Simulation summary

crystal; space group; case; method; remark; result
AgGaTeSe; I212121, no. 24; electron transport; r2SCAN with spin–orbit coupling; The undoped crystal's own electrons and holes change the coefficient by 10 μV/K or more up to 10¹⁸ per cm³ at 900 K, and the second set's often at heavier doping and lower temperature too. Those values hang on the gap, and on giving electrons and holes the same relaxation time. r2SCAN usually makes a gap too narrow. HSE06 gives these bands a gap of 1.18 eV; "Seebeck coefficient (1e+18 cm⁻³ doping, 300 K) -196 μV K⁻¹; Seebeck coefficient (1e+19 cm⁻³ doping, 300 K) -65 μV K⁻¹"
LiGe; I41/a, no. 88; electron transport; HSE06 with spin–orbit coupling; -; "Seebeck coefficient (1e+18 cm⁻³ doping, 300 K) -6 μV K⁻¹; Seebeck coefficient (1e+19 cm⁻³ doping, 300 K) -8 μV K⁻¹; Seebeck coefficient (1e+20 cm⁻³ doping, 300 K) -23 μV K⁻¹; Seebeck coefficient (1e+21 cm⁻³ doping, 300 K) -46 μV K⁻¹"
Ba4AgSb3O12; Im-3m; holes; r2SCAN with spin–orbit coupling; The undoped crystal's own electrons and holes change the coefficient by 10 μV/K or more up to 10¹⁹ per cm³ at 600 K and up to 10²⁰ at 900 K, and the second set's often at heavier doping and lower temperature too. Those values, of which some even have their sign reversed, hang on the gap, and on giving electrons and holes the same relaxation time. r2SCAN usually makes a gap too narrow. HSE06 gives these bands a gap of 1.23 eV; "Seebeck coefficient (1e+18 cm⁻³ doping, 300 K) 603 μV K⁻¹; Seebeck coefficient (1e+19 cm⁻³ doping, 300 K) 407 μV K⁻¹; Seebeck coefficient (1e+20 cm⁻³ doping, 300 K) 218 μV K⁻¹; Seebeck coefficient (1e+21 cm⁻³ doping, 300 K) 92 μV K⁻¹"
CaMg2As2; P-3m1, no. 164; free holes; HSE06 with spin–orbit coupling; -; "Seebeck coefficient (1e+18 cm⁻³ doping, 300 K) 396 μV K⁻¹; Seebeck coefficient (1e+19 cm⁻³ doping, 300 K) 212 μV K⁻¹; Seebeck coefficient (1e+20 cm⁻³ doping, 300 K) 91 μV K⁻¹; Seebeck coefficient (1e+21 cm⁻³ doping, 300 K) 38 μV K⁻¹"
La2GeI2; R-3m, no. 166; electron transport; r2SCAN with spin–orbit coupling; The undoped crystal's own electrons and holes change the coefficient by 10 μV/K or more up to 10¹⁹ per cm³ at 600 K and up to 10²⁰ at 900 K, and the second set's often at heavier doping and lower temperature too. Those values hang on the gap, and on giving electrons and holes the same relaxation time. r2SCAN usually makes a gap too narrow. HSE06 gives these bands a gap of 0.60 eV; "Seebeck coefficient (1e+18 cm⁻³ doping, 300 K) -589 μV K⁻¹; Seebeck coefficient (1e+19 cm⁻³ doping, 300 K) -390 μV K⁻¹; Seebeck coefficient (1e+20 cm⁻³ doping, 300 K) -194 μV K⁻¹; Seebeck coefficient (1e+21 cm⁻³ doping, 300 K) -36 μV K⁻¹"
LaMgAuP2; P3m1, no. 156; electron transport; r2SCAN with spin–orbit coupling; The undoped crystal's own electrons and holes change the coefficient by 10 μV/K or more up to 10¹⁸ per cm³ at 600 K and up to 10¹⁹ at 900 K, and the second set's often at heavier doping and lower temperature too. Those values hang on the gap, and on giving electrons and holes the same relaxation time. r2SCAN usually makes a gap too narrow. HSE06 gives these bands a gap of 0.81 eV; "Seebeck coefficient (1e+18 cm⁻³ doping, 300 K) -552 μV K⁻¹; Seebeck coefficient (1e+19 cm⁻³ doping, 300 K) -355 μV K⁻¹; Seebeck coefficient (1e+20 cm⁻³ doping, 300 K) -166 μV K⁻¹; Seebeck coefficient (1e+21 cm⁻³ doping, 300 K) -43 μV K⁻¹"
LaSnF7; P21/c, no. 14; electron transport; r2SCAN with spin–orbit coupling; -; "Seebeck coefficient (1e+18 cm⁻³ doping, 300 K) -483 μV K⁻¹; Seebeck coefficient (1e+19 cm⁻³ doping, 300 K) -288 μV K⁻¹; Seebeck coefficient (1e+20 cm⁻³ doping, 300 K) -118 μV K⁻¹"
Mg2TeSe; Cm, no. 8; free holes; r2SCAN with spin–orbit coupling; -; "Seebeck coefficient (1e+18 cm⁻³ doping, 300 K) 604 μV K⁻¹; Seebeck coefficient (1e+19 cm⁻³ doping, 300 K) 407 μV K⁻¹; Seebeck coefficient (1e+20 cm⁻³ doping, 300 K) 216 μV K⁻¹; Seebeck coefficient (1e+21 cm⁻³ doping, 300 K) 35 μV K⁻¹"
Ge3Si13; P1, no. 1; free holes; HSE06 with spin–orbit coupling; -; "Seebeck coefficient (1e+18 cm⁻³ doping, 300 K) 480 μV K⁻¹; Seebeck coefficient (1e+19 cm⁻³ doping, 300 K) 288 μV K⁻¹; Seebeck coefficient (1e+20 cm⁻³ doping, 300 K) 121 μV K⁻¹; Seebeck coefficient (1e+21 cm⁻³ doping, 300 K) 30 μV K⁻¹"
Ag2InBSe4; I-4, no. 82; electron transport; HSE06 with spin–orbit coupling; -; "Seebeck coefficient (1e+18 cm⁻³ doping, 300 K) -238 μV K⁻¹; Seebeck coefficient (1e+19 cm⁻³ doping, 300 K) -85 μV K⁻¹; Seebeck coefficient (1e+20 cm⁻³ doping, 300 K) -23 μV K⁻¹"
Ca2Ta2O7; C2/m, no. 12; electron transport; r2SCAN with spin–orbit coupling; -; "Seebeck coefficient (1e+18 cm⁻³ doping, 300 K) -752 μV K⁻¹; Seebeck coefficient (1e+19 cm⁻³ doping, 300 K) -554 μV K⁻¹; Seebeck coefficient (1e+20 cm⁻³ doping, 300 K) -356 μV K⁻¹; Seebeck coefficient (1e+21 cm⁻³ doping, 300 K) -156 μV K⁻¹"
BaY2O4; Pnma; electrons; r2SCAN with spin–orbit coupling; -; "Seebeck coefficient (1e+18 cm⁻³ doping, 300 K) -455 μV K⁻¹; Seebeck coefficient (1e+19 cm⁻³ doping, 300 K) -261 μV K⁻¹; Seebeck coefficient (1e+20 cm⁻³ doping, 300 K) -98 μV K⁻¹"
MgB7; Imma; holes; HSE06 with spin–orbit coupling; -; "Seebeck coefficient (1e+18 cm⁻³ doping, 300 K) 633 μV K⁻¹; Seebeck coefficient (1e+19 cm⁻³ doping, 300 K) 435 μV K⁻¹; Seebeck coefficient (1e+20 cm⁻³ doping, 300 K) 240 μV K⁻¹; Seebeck coefficient (1e+21 cm⁻³ doping, 300 K) 70 μV K⁻¹"
LiYSiO4; P21/c, no. 14; electron transport; r2SCAN with spin–orbit coupling; -; "Seebeck coefficient (1e+18 cm⁻³ doping, 300 K) -432 μV K⁻¹; Seebeck coefficient (1e+19 cm⁻³ doping, 300 K) -239 μV K⁻¹; Seebeck coefficient (1e+20 cm⁻³ doping, 300 K) -84 μV K⁻¹"
alpha-Na2PtO3; -; free holes; HSE06 with spin–orbit coupling; -; "Seebeck coefficient (1e+18 cm⁻³ doping, 300 K) 730 μV K⁻¹; Seebeck coefficient (1e+19 cm⁻³ doping, 300 K) 532 μV K⁻¹; Seebeck coefficient (1e+20 cm⁻³ doping, 300 K) 335 μV K⁻¹; Seebeck coefficient (1e+21 cm⁻³ doping, 300 K) 154 μV K⁻¹"
BaPbSi2O6; Cmcm, no. 63; free holes; HSE06 with spin–orbit coupling; -; "Seebeck coefficient (1e+18 cm⁻³ doping, 300 K) 729 μV K⁻¹; Seebeck coefficient (1e+19 cm⁻³ doping, 300 K) 531 μV K⁻¹; Seebeck coefficient (1e+20 cm⁻³ doping, 300 K) 333 μV K⁻¹; Seebeck coefficient (1e+21 cm⁻³ doping, 300 K) 145 μV K⁻¹"
YScN2; R-3m, no. 166; electron transport; r2SCAN with spin–orbit coupling; The undoped crystal's own electrons and holes change the coefficient by 10 μV/K or more up to 10¹⁸ per cm³ at 600 K and up to 10¹⁹ at 900 K, and the second set's often at heavier doping and lower temperature too. Those values hang on the gap, and on giving electrons and holes the same relaxation time. r2SCAN usually makes a gap too narrow. HSE06 gives these bands a gap of 0.94 eV; "Seebeck coefficient (1e+18 cm⁻³ doping, 300 K) -444 μV K⁻¹; Seebeck coefficient (1e+19 cm⁻³ doping, 300 K) -250 μV K⁻¹; Seebeck coefficient (1e+20 cm⁻³ doping, 300 K) -91 μV K⁻¹; Seebeck coefficient (1e+21 cm⁻³ doping, 300 K) -23 μV K⁻¹"
AcOBr; P4/nmm, no. 129; free holes; HSE06 with spin–orbit coupling; -; "Seebeck coefficient (1e+18 cm⁻³ doping, 300 K) 486 μV K⁻¹; Seebeck coefficient (1e+19 cm⁻³ doping, 300 K) 295 μV K⁻¹; Seebeck coefficient (1e+20 cm⁻³ doping, 300 K) 146 μV K⁻¹; Seebeck coefficient (1e+21 cm⁻³ doping, 300 K) 83 μV K⁻¹"
As5Te7I; Cm; holes; r2SCAN with spin–orbit coupling; The undoped crystal's own electrons and holes change the coefficient by 10 μV/K or more up to 10¹⁹ per cm³ at 600 K and up to 10²⁰ at 900 K, and the second set's often at heavier doping and lower temperature too. Those values, of which some even have their sign reversed, hang on the gap, and on giving electrons and holes the same relaxation time. r2SCAN usually makes a gap too narrow. HSE06 gives these bands a gap of 0.57 eV; "Seebeck coefficient (1e+18 cm⁻³ doping, 300 K) 542 μV K⁻¹; Seebeck coefficient (1e+19 cm⁻³ doping, 300 K) 350 μV K⁻¹; Seebeck coefficient (1e+20 cm⁻³ doping, 300 K) 173 μV K⁻¹; Seebeck coefficient (1e+21 cm⁻³ doping, 300 K) 27 μV K⁻¹"
double perovskite Ba2MgWO6; Fm-3m; holes; r2SCAN with spin–orbit coupling; -; "Seebeck coefficient (1e+18 cm⁻³ doping, 300 K) 756 μV K⁻¹; Seebeck coefficient (1e+19 cm⁻³ doping, 300 K) 558 μV K⁻¹; Seebeck coefficient (1e+20 cm⁻³ doping, 300 K) 361 μV K⁻¹; Seebeck coefficient (1e+21 cm⁻³ doping, 300 K) 174 μV K⁻¹"
BaAgScF6; P-31c, no. 163; electron transport; HSE06 with spin–orbit coupling; -; "Seebeck coefficient (1e+18 cm⁻³ doping, 300 K) -435 μV K⁻¹; Seebeck coefficient (1e+19 cm⁻³ doping, 300 K) -242 μV K⁻¹; Seebeck coefficient (1e+20 cm⁻³ doping, 300 K) -84 μV K⁻¹"
AsO2; Pnma, no. 62; electron transport; HSE06 with spin–orbit coupling; -; "Seebeck coefficient (1e+18 cm⁻³ doping, 300 K) -580 μV K⁻¹; Seebeck coefficient (1e+19 cm⁻³ doping, 300 K) -382 μV K⁻¹; Seebeck coefficient (1e+20 cm⁻³ doping, 300 K) -193 μV K⁻¹; Seebeck coefficient (1e+21 cm⁻³ doping, 300 K) -54 μV K⁻¹"
Ag2GeTeS2; Imm2, no. 44; electron transport; HSE06 with spin–orbit coupling; -; "Seebeck coefficient (1e+18 cm⁻³ doping, 300 K) -283 μV K⁻¹; Seebeck coefficient (1e+19 cm⁻³ doping, 300 K) -132 μV K⁻¹; Seebeck coefficient (1e+20 cm⁻³ doping, 300 K) -98 μV K⁻¹; Seebeck coefficient (1e+21 cm⁻³ doping, 300 K) -25 μV K⁻¹"
Hf2TiPd4As4; Pm, no. 6; free holes; HSE06 with spin–orbit coupling; -; "Seebeck coefficient (1e+18 cm⁻³ doping, 300 K) 2 μV K⁻¹; Seebeck coefficient (1e+19 cm⁻³ doping, 300 K) 3 μV K⁻¹; Seebeck coefficient (1e+20 cm⁻³ doping, 300 K) 12 μV K⁻¹; Seebeck coefficient (1e+21 cm⁻³ doping, 300 K) 27 μV K⁻¹"
Ba7In2Se6F8; C2/m, no. 12; free holes; HSE06 with spin–orbit coupling; -; "Seebeck coefficient (1e+18 cm⁻³ doping, 300 K) 538 μV K⁻¹; Seebeck coefficient (1e+19 cm⁻³ doping, 300 K) 340 μV K⁻¹; Seebeck coefficient (1e+20 cm⁻³ doping, 300 K) 146 μV K⁻¹; Seebeck coefficient (1e+21 cm⁻³ doping, 300 K) 55 μV K⁻¹"
La3MoN5; I4/mcm, no. 140; electron transport; HSE06 with spin–orbit coupling; -; "Seebeck coefficient (1e+18 cm⁻³ doping, 300 K) -583 μV K⁻¹; Seebeck coefficient (1e+19 cm⁻³ doping, 300 K) -387 μV K⁻¹; Seebeck coefficient (1e+20 cm⁻³ doping, 300 K) -205 μV K⁻¹; Seebeck coefficient (1e+21 cm⁻³ doping, 300 K) -74 μV K⁻¹"
SrAgSF; P4/nmm, no. 129; electron transport; r2SCAN with spin–orbit coupling; -; "Seebeck coefficient (1e+18 cm⁻³ doping, 300 K) -373 μV K⁻¹; Seebeck coefficient (1e+19 cm⁻³ doping, 300 K) -186 μV K⁻¹; Seebeck coefficient (1e+20 cm⁻³ doping, 300 K) -57 μV K⁻¹"
ZrP2; Pnma, no. 62; electron transport; HSE06 with spin–orbit coupling; -; "Seebeck coefficient (1e+20 cm⁻³ doping, 300 K) -1 μV K⁻¹; Seebeck coefficient (1e+21 cm⁻³ doping, 300 K) 0 μV K⁻¹"
double perovskite Cs2NaSmCl6; -; electron transport; r2SCAN with spin–orbit coupling; -; "Seebeck coefficient (1e+18 cm⁻³ doping, 300 K) -627 μV K⁻¹; Seebeck coefficient (1e+19 cm⁻³ doping, 300 K) -429 μV K⁻¹; Seebeck coefficient (1e+20 cm⁻³ doping, 300 K) -240 μV K⁻¹; Seebeck coefficient (1e+21 cm⁻³ doping, 300 K) -96 μV K⁻¹"
KMgAsO4·6H2O; Pmn21; holes; r2SCAN with spin–orbit coupling; The holes are so heavy that they may hop rather than move in bands, which the calculation assumes; "Seebeck coefficient (1e+18 cm⁻³ doping, 300 K) 824 μV K⁻¹; Seebeck coefficient (1e+19 cm⁻³ doping, 300 K) 626 μV K⁻¹; Seebeck coefficient (1e+20 cm⁻³ doping, 300 K) 428 μV K⁻¹; Seebeck coefficient (1e+21 cm⁻³ doping, 300 K) 234 μV K⁻¹"
Cu2InGaSe4; I-4, no. 82; free holes; HSE06 with spin–orbit coupling; -; "Seebeck coefficient (1e+18 cm⁻³ doping, 300 K) 501 μV K⁻¹; Seebeck coefficient (1e+19 cm⁻³ doping, 300 K) 307 μV K⁻¹; Seebeck coefficient (1e+20 cm⁻³ doping, 300 K) 142 μV K⁻¹; Seebeck coefficient (1e+21 cm⁻³ doping, 300 K) 60 μV K⁻¹"
Ba2InSbS5; Cmc21; electrons; r2SCAN with spin–orbit coupling; -; "Seebeck coefficient (1e+18 cm⁻³ doping, 300 K) -548 μV K⁻¹; Seebeck coefficient (1e+19 cm⁻³ doping, 300 K) -353 μV K⁻¹; Seebeck coefficient (1e+20 cm⁻³ doping, 300 K) -171 μV K⁻¹; Seebeck coefficient (1e+21 cm⁻³ doping, 300 K) -37 μV K⁻¹"